Simulation summary

hexagonal V₂AlC (0001)/hexagonal SrIn₂P₂ (0001) / r²SCAN+rVV10 / shortest distance across 2.68 Å / interface dipole 0.48 eV
face-centered cubic Al (110)/cubic TlBr (110), coincidence cell 3 / r²SCAN+rVV10 / shortest distance across 2.63 Å / interface dipole 0.173 eV